| Formula | Space group | System | Method | Remark | Result |
|---|---|---|---|---|---|
| TaHfGa2N5 | Pmc21, orthorhombic | - | r²SCAN | - | ΔHf -1.06 eV per atom |
| Fe3CaN3 | P21/m, monoclinic | - | r²SCAN | - | EFG Vzz (Ca) -1.60 ×10²¹ V/m²; asymmetry parameter η of the Ca EFG tensor 0.24; magnitude of the Ca quadrupole coupling constant 1.58 MHz; highest Ca NQR frequency 0.337 MHz |
| Ir6CoMn | P4/mmm, tetragonal | - | r²SCAN | - | bulk modulus B 300 GPa |
| CoZrHf3 | Cmmm, orthorhombic | - | r²SCAN | - | magnitude of the Co quadrupole coupling constant 42.3 MHz; highest Co NQR frequency 9.02 MHz |
| Sr4Au2In5 | P2/m | - | r²SCAN | - | 4d-projected local density of states at the Fermi level per eV per strontium atom 0.41; 5d-projected local density of states at the Fermi level per eV per gold atom 0.043; 5s-projected local density of states at the Fermi level per eV per indium atom 0.042; 5p-projected local density of states at the Fermi level per eV per indium atom 0.57 |
| In3PbNa3Br8 | R-3m, rhombohedral | - | r²SCAN+rVV10 | - | average Na Bader charge 0.87 e; average Pb Bader charge 1.17 e; average In Bader charge 0.73 e; average Br Bader charge -0.75 e |
| (001) GeSe2O6 surface | P21/c, monoclinic | terminated by O over Se | r²SCAN | - | calculated Eg,surf 4.45 eV |
| VFeO4 | Imma, orthorhombic | As-for-O substitution (next to 1 V), substituted fraction x = 1/16 | SCAN+rVV10 | doubtful: the moment doesn't fit the electron count, so bands are partly filled on this k-mesh | total spin magnetic moment of the cell 4.357 μ_B; maximum atom-resolved spin moment 3.969 μ_B |
| SnSrCs2Cl6 | Fm-3m, cubic | - | GGA-PBEsol | - | mean atomic volume 34.7 A^3/atom |
| Zn4O3S | I-42m, tetragonal | conduction electrons | HSE06 + SOC | - | maximum power factor per unit relaxation time (PF/τ) at room temperature 1.9 ×10¹⁰ W/(m K² s); maximum power factor per unit relaxation time (PF/τ) at 600 K 5.3 ×10¹⁰ W/(m K² s); maximum power factor per unit relaxation time (PF/τ) at 900 K 9.6 ×10¹⁰ W/(m K² s) |
| Ir4Ce2LiSi3 | P-4m2, tetragonal | - | r²SCAN | - | plasma frequency 2.68 eV; rms band velocity at the Fermi level 2.11 ×10⁵ m/s; ρλ 18.0 ×10⁻¹⁶ Ω m²; lowest plasma frequency ωp 2.47 eV; ħω_p (max) 2.78 eV; ρ × λ (best axis) 17.2 ×10⁻¹⁶ Ω m² |
| (132) Fe3MnO5 surface | Cmcm, orthorhombic | terminated by O (out of FeO) over Fe (out of FeO) and O, from the bulk band edges | HSE | - | E_vac − E_CBM 2.90 eV |